r²SCAN+rVV10 predicts that TaCo2B4 (Immm) has a volume of the unit cell of 116.3 Å³ and a number of atoms in the cell of 14.

optB88-vdW predicts that monoclinic Cl2NbTe2 (No. 12) has a volume of the unit cell of 564.0 Å³, a number of formula units Z of 4 and a volume per atom of 28.20 Å³.

r²SCAN gives monoclinic Ag3Ba2In (No. 8) a volume of the unit cell (Z = 2) of 350.9 Å³.

EAM (force field) gives rhombohedral Au4Fe (No. 166) a volume of the unit cell (hexagonal axes, 15 atoms) of 238.0 Å³.

PBEsol gives TiTe3 (P4/mmm) a volume of the unit cell of 109.8 Å³ and a number of formula units Z of 1.

HSE06 gives hexagonal AsN2SbTi4 (No. 187) a volume of the unit cell (8 atoms) of 107.3 Å³ and a volume per atom of 13.41 Å³.

LDA predicts that orthorhombic Mo4Ta (No. 69) has a volume of the unit cell (Z = 4) of 310.1 Å³.

r²SCAN gives tetragonal HIr4Mn4 (No. 123) a volume of the unit cell (Z = 1) of 111.4 Å³.

r²SCAN predicts that triclinic Mg2O7V2 (No. 2) has a volume of the unit cell (22 atoms) of 263.9 Å³.

r²SCAN gives rhombohedral NaO2Tl (No. 166) a volume of the unit cell (hexagonal axes) of 161.1 Å³ and a number of atoms in the cell of 12.

PBEsol gives rhombohedral Mg3STe3Zn (No. 160) a volume of the unit cell (hexagonal axes, 24 atoms) of 697.1 Å³.

r²SCAN+D4 predicts that triclinic I5NbZr (No. 1) has a volume of the unit cell (14 atoms) of 484.4 Å³.

PET-OMat-S (machine-learned potential) predicts that monoclinic Al8Nb3 (No. 12) has a volume of the unit cell (Z = 2) of 357.2 Å³.

r²SCAN gives CdSiP2 (I-42d) a volume of the unit cell (Z = 4) of 339.9 Å³.

HSE06 gives orthorhombic Lu2O6W (No. 41) a volume of the unit cell (Z = 4) of 457.6 Å³ and a volume per atom of 12.71 Å³.

HISS gives orthorhombic GaHfZn (No. 74) a volume of the unit cell of 197.0 Å³, a number of formula units Z of 4 and a volume per atom of 16.42 Å³.

r²SCAN+rVV10 gives NaTl2VO4 (P21/m) a volume of the unit cell (Z = 2) of 269.6 Å³ and a volume per atom of 16.85 Å³.

PET-OMAD-S (machine-learned potential) predicts that triclinic Au2In3PdSn (No. 2) has a volume of the unit cell of 302.6 Å³ and a number of atoms in the cell of 14.

r²SCAN gives ScTa2Ga4 (I4/mmm) a volume of the unit cell of 239.7 Å³, a number of atoms in the cell of 14 and a volume per atom of 17.12 Å³.

r²SCAN+U predicts that Mn2RhO6 (P42/mnm) has a volume of the unit cell of 173.3 Å³ and a number of atoms in the cell of 18.

LDA predicts that In2PAs (P-4m2) has a volume of the unit cell of 104.9 Å³ and a number of formula units Z of 1.

r²SCAN+U gives Gd2Ni2O5 (Pbam) a volume of the unit cell of 210.1 Å³, a number of atoms in the cell of 18 and a volume per atom of 11.67 Å³.

r²SCAN+D4 predicts that monoclinic GeIn2Na2Se6 (No. 9) has a volume of the unit cell of 1263 Å³ and a number of formula units Z of 4.

PBE predicts that tetragonal Be4CdS5 (No. 82) has a volume of the unit cell (20 atoms) of 326.4 Å³.

PBEsol predicts that trigonal O8P2SrZr (No. 147) has a volume of the unit cell (12 atoms) of 167.6 Å³.

PBE gives tetragonal AuNa2 (No. 140) a volume of the unit cell of 309.2 Å³, a number of atoms in the cell of 12 and a volume per atom of 25.77 Å³.

HSE06+D3(BJ) predicts that TiS2 (R3m) has a volume of the unit cell (hexagonal axes) of 162.5 Å³ and a number of formula units Z of 3.

PBE predicts that tetragonal O7Pb3Zr2 (No. 139) has a volume of the unit cell of 371.6 Å³, a number of atoms in the cell of 24 and a volume per atom of 15.48 Å³.

r²SCAN+rVV10 predicts that monoclinic NdRb2S4Sm (No. 10) has a volume of the unit cell (Z = 1) of 229.0 Å³ and a volume per atom of 28.62 Å³.

r²SCAN predicts that InGaAs2 (I-42d) has a volume of the unit cell of 407.3 Å³, a number of formula units Z of 4 and a volume per atom of 25.45 Å³.

HISS predicts that BaBiN3 (Pm-3m) has a volume of the unit cell (Z = 1) of 79.49 Å³.

r²SCAN+rVV10 predicts that orthorhombic Ag12S18SnTi5 (No. 20) has a volume of the unit cell of 2730 Å³ and a number of atoms in the cell of 144.